DFT results

Pt4AlGa3Ge4 (platinum aluminum gallium germanide) (space group P-43m, no. 215) was studied in GGA-PBEsol, where its unit-cell volume (12 atoms) equals 210.2 Å³.
Mo3Al2Si4 (molybdenum aluminum silicide) (space group C2, no. 5) was studied in GGA-PBEsol, where its unit-cell volume equals 248.0 Å³ and its number of atoms in the cell equals 18.
ZnO (zinc oxide) (space group Immm, no. 71) was studied in r²SCAN, where its unit-cell volume (52 atoms) equals 581.4 Å³.
Al3As2Sb (space group P3m1, no. 156) was studied in r²SCAN, where its unit-cell volume equals 149.9 Å³, its number of atoms in the cell equals 6 and its volume per atom equals 24.99 Å³.
BaAu2P4 (barium gold phosphide) (space group Fddd, no. 70) was studied in MACE-MPA-0 (machine-learned potential), where its unit-cell volume equals 1320 Å³, its number of formula units Z equals 8 and its volume per atom equals 23.57 Å³.
Within r²SCAN, intermetallic La13In2 (space group P-1, no. 2) is found to have a unit-cell volume of 547.0 Å³ and a number of atoms in the cell of 15.
Rb2WOF6 (space group Cm, no. 8) was studied in r2SCAN+U+rVV10, where its unit-cell volume equals 402.0 Å³, its number of formula units Z equals 2 and its volume per atom equals 20.10 Å³.
Zn2Al3Sb3Te2 (space group C2, no. 5) was studied in r2SCAN+rVV10, where its unit-cell volume equals 576.0 Å³ and its number of formula units Z equals 2.
Within r2SCAN+rVV10, Sc(NH3)2Cl3 (space group P-1, no. 2) is found to have a unit-cell volume of 632.6 Å³, a number of formula units Z of 4 and a volume per atom of 13.18 Å³.
intermetallic Hf6ZrTi2 (space group P6/mmm, no. 191) was studied in GGA-PBEsol, where its unit-cell volume (9 atoms) equals 184.9 Å³.
intermetallic Fe2Ni2Ir (space group C2/m, no. 12) was studied in r²SCAN, where its unit-cell volume (Z = 8) equals 481.6 Å³ and its volume per atom equals 12.04 Å³.
YAlIn2N4 (yttrium aluminum indium nitride) (space group Pmm2, no. 25) was studied in GGA-PBEsol, where its unit-cell volume (8 atoms) equals 96.94 Å³.
Mo2ReSSe5 (space group Cm, no. 8) was studied in HSE06+D3(BJ), where its unit-cell volume equals 327.9 Å³ and its number of formula units Z equals 2.
intermetallic SrNi2Al9 (space group P6/mmm, no. 191) was studied in r2SCAN+rVV10, where its unit-cell volume (12 atoms) equals 209.0 Å³.
Within r²SCAN, Ba2ErCu4O8 (space group Cmmm) is found to have a unit-cell volume of 399.9 Å³ and a number of atoms in the cell of 30.
In2Ga3As5 (space group R3m) was studied in r²SCAN, where its unit-cell volume (hexagonal axes) equals 751.0 Å³ and its number of formula units Z equals 3.
Within GGA-PBE, AlGa3O6 (aluminum gallium oxide) (space group Cm, no. 8) is found to have a unit-cell volume of 211.6 Å³ and a number of formula units Z of 2.
B2 NiGa was studied in GGA-PBE, where its unit-cell volume (Z = 1) equals 24.89 Å³.
Within r²SCAN, Pd2AlSi (palladium aluminum silicide) (space group P21/c, no. 14) is found to have a unit-cell volume (16 atoms) of 240.5 Å³.
Within MACE-MPA-0 (machine-learned potential), intermetallic Ti4AgGa3 (space group P4/mmm, no. 123) is found to have a unit-cell volume (8 atoms) of 128.7 Å³ and a volume per atom of 16.09 Å³.
Within r2SCAN+D3(BJ), CdHgS2 (cadmium mercury sulfide) (space group Pmn21, no. 31) is found to have a unit-cell volume of 203.4 Å³ and a number of formula units Z of 2.
Ru3VO6 (space group R3) was studied in rev-vdW-DF2 (remark: doubtful), where its unit-cell volume (hexagonal axes, 30 atoms) equals 306.0 Å³.
Within r2SCAN+rVV10, Rb2GeS3 (space group C2/m, no. 12) is found to have a unit-cell volume (Z = 4) of 719.0 Å³.
MgCdSnSe2S (space group Cm) was studied in GGA-PBEsol, where its unit-cell volume equals 532.5 Å³ and its number of formula units Z equals 4.